Calculated properties

compound & space group & case & theory & cleavage energy [J/m2] \\
\hline
rhombohedral CdPSe$_{3}$ & R$\bar{3}$ & nanosheet, 2 layers & r²SCAN+D3(BJ) & 0.29 \\